Computed values

Q: What does DFT-r2SCAN give for warwickite MgScO(BO₃)?
A: The Frohlich coupling strength for holes is 5.69 and the averaged LO-phonon energy E_LO is 76 meV.